HfTaC2 [P4/mmm] by PBE => density of states N(E) averaged over approximately E_F ± 0.4 eV 0.261 states/eV per atom